{"compound": "SrPb3Ge2Se8", "space_group": "C2", "method": "PET-OMAD-S (machine-learned potential)", "unit cell volume [Å³]": 770.4, "number of atoms in the cell": 28}